Computed values

DFT-PBEsol gives γ-tin nitride a lowest optical phonon frequency at Γ (imaginary shown as negative) of 99.93 cm⁻¹, an average κL at 300 K of 39.96 W/mK and an orientation-averaged phonon thermal conductivity at 300 K for isotopically pure material of 42.52 W/mK.
DFT-PBEsol gives Mg₆TiO₈ (space group Fm3̄m, cubic) (-0.75% uniaxial strain along [001]) a lowest optical phonon frequency at Γ (imaginary shown as negative) of 191.3 cm⁻¹.
PET-MAD-S 1.6+D3(BJ) (machine-learned potential) gives InGa₂Al₃P₆ (space group R3, rhombohedral) a lowest optical phonon frequency at Γ (imaginary shown as negative) of 85.81 cm⁻¹.
PET-OMAD-S (machine-learned potential) predicts that Sr3Ga2SnSi (space group Imm2) has a lowest optical phonon frequency at Γ (imaginary shown as negative) of 48.08 cm⁻¹.
SevenNet-l3i5 (machine-learned potential) predicts that potassium oxide (space group P4₂/mnm, tetragonal) has a lowest optical phonon frequency at Γ (imaginary shown as negative) of -41.78 cm⁻¹.
DFT-r2SCAN predicts that In₂SeMoO₈ (space group Cmmm, orthorhombic) (remark: doubtful) has a lowest optical phonon frequency at Γ (imaginary shown as negative) of -545.7 cm⁻¹.
SevenNet-0 (machine-learned potential) predicts that AuAlO₂ (space group Pna2₁, orthorhombic) has a lowest optical phonon frequency at Γ (imaginary shown as negative) of 29.50 cm⁻¹.
SevenNet-l3i5 (machine-learned potential) gives BaBiBO4 (space group C2/m) a lowest optical phonon frequency at Γ (imaginary shown as negative) of 32.05 cm⁻¹.
DFT-r2SCAN predicts that Ru₂Co (space group P6₃/mmc, hexagonal) (remark: doubtful) has a lowest optical phonon frequency at Γ (imaginary shown as negative) of 81.30 cm⁻¹.
DFT-r2SCAN predicts that ordered AgGaS₁.₅Te₀.₅ (space group C2, monoclinic) (-1.5% biaxial strain in the (001) plane) has a lowest optical phonon frequency at Γ (imaginary shown as negative) of 18.67 cm⁻¹.
HISS predicts that SrCuO6I (space group P312) (+1.5% uniaxial strain along [1-100], other dimensions held) has a lowest optical phonon frequency at Γ (imaginary shown as negative) of 123.0 cm⁻¹.
vdW-DF2 gives ZnN₂F₂ (space group C2/m, monoclinic) a lowest optical phonon frequency at Γ (imaginary shown as negative) of 55.33 cm⁻¹.